Computed values

LiO (P-6m2), at 8 GPa
functional: DFT-PBEsol
softest optical mode frequency at q = 0 (negative if unstable): 252.4 cm-1
lattice thermal conductivity perpendicular to the c axis at room temperature: 10.59 W/(m·K)

Zn2MoO4(TeO3) (P21), Mo on Te's site, in the growth that favours it most
functional: r²SCAN with HSE06 band edges
defect formation energy of the +2 charge state for EF at the valence band edge: -2.98 eV
defect formation energy of the 0 charge state for EF at the valence band edge: 3.05 eV
defect formation energy of the -1 charge state for EF at the valence band edge: 7.26 eV
defect formation energy of the -2 charge state for EF at the valence band edge: 12.23 eV
defect formation energy of the -3 charge state for EF at the valence band edge: 17.08 eV

YLiSSe (R3m)
functional: hybrid DFT (HSE06)
softest optical mode frequency at q = 0 (negative if unstable): 129.5 cm-1

PtZnS₂ (P4₂/mmc)
functional: PET-MAD, harmonic, on a structure that the potential relaxed and DFT didn't
lowest zone-center optical phonon frequency (MLIP, imaginary shown as negative): 59 cm-1
highest Γ-point phonon frequency without LO-TO splitting (machine-learning potential): 394 cm-1
minimum phonon frequency over cell-doubling q-points with a machine-learned interatomic potential (negative values denote imaginary frequencies): 25 cm-1
largest imaginary phonon frequency from a machine-learning potential (given as negative, 0 if none): 0 cm-1
highest phonon frequency from a machine-learned interatomic potential: 399 cm-1
MLIP-predicted mean phonon wavenumber: 223 cm-1

Pt₂NiSe₆ (C2/m)
functional: r²SCAN+rVV10
worst-axis ρ0λ: 255 ×10⁻¹⁶ Ω m²

Y3Cu8Al3 (Immm)
functional: DFT (r2SCAN)
reflectance (λ = 450 nm): 53 %
reflectance (λ = 550 nm): 61 %
reflectance (λ = 633 nm): 68 %
reflectance (λ = 650 nm): 68 %

V₃CrS₆ (P1̄)
functional: DFT (r2SCAN)
Cr 3d orbital occupancy per atom: 4.8
occupied Cr 3d band center relative to the Fermi level: -2.90 eV
V 3d orbital occupancy per atom: 3.7
occupied V 3d band center relative to the Fermi level: -2.27 eV
S 3p orbital occupancy per atom: 4.6
occupied S 3p band center relative to the Fermi level: -3.70 eV

CuPtNi₂ (I4̄m2)
functional: DFT (r2SCAN)
ΔEf: -0.08 eV per atom